compound & symmetry & system & functional & remark & result & expt. \\
\hline
trigonal Na$_{2}$Be$_{2}$SbAs & P$\bar{3}$m1 & 2 + 2 superlattice & DFT (r2SCAN) & - & ε(0) 12 & - \\
cubic intermetallic TiCrNiAl & F$\bar{4}$3m & -1.2% uniaxial strain along [001] & DFT-PBEsol & - & calculated band gap 0.0 eV & - \\
CuPt-ordered InGaP2 & R3m & P vacancy, site 3a at 0 0 0.62 & r2SCAN with HSE06 band edges & - & emission FWHM at 300 K for hole capture in charge state 0 0.26 eV & - \\
monoclinic scandium hafnium tantalum carbide (Sc$_{2}$HfTaC$_{4}$) & P2/m & - & DFT (r2SCAN) & - & 3d-projected local density of states at the Fermi level per eV per scandium atom 0.21; 5d-projected local density of states at the Fermi level per eV per hafnium atom 0.14; 5d-projected local density of states at the Fermi level per eV per tantalum atom 0.15; 2p-projected local density of states at the Fermi level per eV per carbon atom 0.42 & - \\
trigonal scandium carbide (Sc$_{2}$C) & P$\bar{3}$m1 & at 300 K & DFT (r2SCAN) & metallic, and in good metals electrons carry most of the heat; the lattice part leaves out scattering by electrons, so may be too high & κ$_{ph}$ 28 W/(m·K); κ$_{lat}$ without phonon-isotope scattering 28 W/(m·K); κ$_{L}$ at 100 nm grain size 16 W/(m·K); thermal diffusivity α (lattice only) 15 mm²/s; constant-volume heat capacity 1.90 MJ/(m³ K); heat-capacity-weighted anharmonic linewidth-to-frequency ratio in percent 1.0 & - \\
orthorhombic intermetallic SrIr$_{2}$Al$_{3}$ & Cmcm & - & DFT (r2SCAN) & - & average Bader volume of Sr 19.5 Å3; average Bader volume of Ir 33.0 Å3; average Bader volume of Al 9.4 Å3 & - \\
triplite-type Co$_{2}$(PO$_{4}$)F & - & - & r2SCAN+U & - & average Bader volume of Co 9.9 Å3; average Bader volume of P 2.7 Å3; average Bader volume of O 13.5 Å3; average Bader volume of F 12.7 Å3 & - \\
ScFe4Sb12 & Im-3 & - & DFT (r2SCAN) & - & formation enthalpy 0.0 eV/atom & - \\
(110)-oriented tetragonal intermetallic AuAg$_{8}$ surface & I4/mmm & 18.2 Å film & v2-sregTM & - & calculated band gap 0.0 eV & - \\
beta-SnF2 & P212121 & - & r2SCAN shifted to the HSE06 gap & - & refractive index n along [100] at λ = 589 nm 1.84; RI at 589 nm (along b) 1.86; n$_{c}$(589 nm) 1.88 & - \\
amorphous tantalum germanium oxide (Ta$_{0.74}$Ge$_{0.26}$O$_{2.37}$) & - & - & r2SCAN+rVV10 & a learned potential made the glass & Cahill–Pohl κ$_{min}$ at 300 K 0.77 W/(m·K); high-T Cahill-Watson-Pohl minimum thermal conductivity 0.83 W/(m·K); longitudinal acoustic velocity 4.09 km s⁻¹; transverse sound speed c$_{T}$ 2.26 km s⁻¹ & - \\
calcite-type InBO$_{3}$ & - & - & DFT (r2SCAN) & - & energy above the convex hull 0.0 meV atom⁻¹; cohesive energy 5.71 eV/atom; calculated density 5.50 g/cm3 & - \\
triclinic strontium iridium bismuth oxide (Sr$_{2}$IrBiO$_{6}$) & P$\bar{1}$ & - & DFT-PBEsol & not the ground state & DOS within ~0.2 eV of E$_{F}$ 0.552 states/eV per atom; spin polarization near the Fermi level -30.32 %; polycrystalline shear modulus in the Voigt-Reuss-Hill approximation 27.17 GPa; Young's modulus E in the Hill approximation 76.16 GPa; highest spin moment of any atom 0.531 Bohr magnetons; ν$_{VRH}$ 0.401 & - \\
kyanite (Al$_{2}$SiO$_{5}$) & P$\bar{1}$ & - & r2SCAN + spin-orbit coupling & - & SOC-induced valence-band spin splitting 0.00 meV; VB spin-splitting coefficient α 0.00 eV Å; conduction-band spin splitting Δ$_{c}$ 0.00 meV; spin-splitting coefficient α for conduction electrons 0.00 eV Å & - \\
Ba2LaO6Ru & R-3 & tungsten on the ruthenium site (W_Ru), site fraction 1/4 & TASK & not the ground state & total magnetization of the cell 8.001 Bohr magnetons; highest spin moment of any atom 1.987 Bohr magnetons & - \\
rhombohedral intermetallic RuPt$_{2}$Al$_{4}$ & R$\bar{3}$m & -2% uniaxial strain along [0001] & DFT-PBEsol & - & lowest q = 0 optical phonon frequency ν$_{opt}$ (minus sign if imaginary) 91.77 cm^-1 & - \\
amorphous Se-Ge-Sn (16 at.% Ge and 12 at.% Sn, balance Se) & - & - & r2SCAN+rVV10 & a learned potential made the glass & optical dielectric constant 6.78; static dielectric constant (electronic + ionic) 10.1 & - \\
rhombohedral potassium zinc indium bromide (K$_{3}$ZnIn$_{3}$Br$_{8}$) & R$\bar{3}$m & - & r2SCAN+rVV10 & - & potassium 3p occupation number per atom 6.0; DOS-weighted average of E − E$_{VBM}$ over occupied K 3p states -12.99 eV; zinc 3d occupation number per atom 10; DOS-weighted average of E − E$_{VBM}$ over occupied Zn 3d states -6.36 eV; indium 5s occupation number per atom 1.9; DOS-weighted average of E − E$_{VBM}$ over occupied In 5s states -2.33 eV & - \\
trigonal gallium tin oxide (GaSnO$_{3}$) & P$\bar{3}$1m & on the lattice of AlSnO3 & hybrid DFT (HSE06) & - & calculated band gap 3.5 eV & - \\
monoclinic sodium calcium copper fluoride (Na$_{2}$CaCuF$_{6}$) & P2$_{1}$/c & - & r2SCAN+U & - & average Bader charge of Na 0.91 e; average Bader charge of Ca 1.67 e; average Bader charge of Cu 1.44 e; average Bader charge of F -0.82 e & - \\
cadmoselite (CdSe) & - & neutral vacant selenium site, Se-rich & r2SCAN+rVV10 & - & E$_{f}$ 3.0 eV & - \\
Th2CdZnAs2N2 & R-3m & - & r2SCAN+rVV10 & - & compression modulus 103 GPa & - \\
1L-WS$_{2}$/1L-MgPSe$_{3}$ & - & - & HSE06 with r2SCAN's spin-orbit shift & - & calculated bandgap of MgPSe$_{3}$ 3.039 eV; calculated bandgap of WS$_{2}$ 2.044 eV & - \\
orthorhombic strontium yttrium aluminum telluride (Sr$_{2}$YAlTe$_{5}$) & Cmc2$_{1}$ & strontium-on-yttrium antisite & hybrid DFT (HSE06) & further charges may be stable & (0/-1) CTL above the VBM 0.04 eV; (0/-1) CTL below the CBM 1.73 eV & - \\
monoclinic intermetallic Sr$_{8}$RhAgAu$_{2}$ & P2/m & - & DFT (r2SCAN) & - & plasma frequency 2.35 eV; r.m.s. Fermi speed 3.75 ×10⁵ m/s; ρ$_{0}$ × λ 36.7 ×10⁻¹⁶ Ω m²; lowest Drude plasma frequency 2.10 eV; largest principal value of ω$_{p}$ 2.61 eV; electrical resistivity times electron mean free path (ρ·λ) for transport along the best axis 31.0 ×10⁻¹⁶ Ω m² & - \\
AgMgCo2F8 & Amm2 & - & r2SCAN+U & - & energy above the convex hull 43 meV atom⁻¹; calculated density 4.57 g/cm3 & - \\
ScIrGaAl4 & P4/mmm & - & DFT (r2SCAN) & - & gallium 4p occupation number per atom 2.4; centre of gravity of the occupied Ga 4p states with respect to the Fermi energy -3.47 eV; aluminum 3p occupation number per atom 2.1; centre of gravity of the occupied Al 3p states with respect to the Fermi energy -4.12 eV & - \\
trigonal thorium telluride (ThTe$_{2}$) & P$\bar{3}$m1 & - & HSE06+D3 & - & calculated minimum vertical gap between the valence and conduction bands 1.95 eV; calculated E$_{g}$ (with SOC) 1.42 eV; calculated density 7.32 g/cm3; signed distance to the hull of all other phases (positive above) 198 meV atom⁻¹ & - \\
CeNi2Al3 & P6/mmm & - & DFT (r2SCAN) & - & shear modulus 78 GPa; E-modulus 190 GPa & - \\
tetragonal intermetallic TiFe$_{2}$Ni$_{9}$ & P4/mmm & - & DFT (r2SCAN) & - & free-carrier plasma energy without interband screening 3.63 eV; minimum Drude plasma frequency over polarization directions 2.84 eV; energy of the lowest-lying plasmon 11.50 eV; localised surface plasmon Q factor (−ε$_{1}$/ε$_{2}$) for 633 nm light 0.28; solar absorptance of an opaque sample 33 %; visible light transmittance of a 10 nm film 13 % & - \\
triclinic magnesium iron oxide (Mg$_{4}$FeO$_{5}$) & P$\bar{1}$ & - & r2SCAN+U & - & d ln M/d ln V 0.05; bulk modulus 168 GPa & Mg0.8Fe0.2O (alloy, rock-salt, Fm-3m): bulk modulus = 158 GPa (300 K, isothermal, second-order Birch-Murnaghan fit, X-ray diffraction) \\
FeGe2 & I4/mcm & at 300 K & DFT (r2SCAN) & - & cubic anharmonic force as a percentage of the harmonic force at classical thermal displacements 18; four-phonon percentage of the total scattering rate of heat-carrying phonons 8; Wigner coherence term as a percentage of total κ$_{L}$ 2 & - \\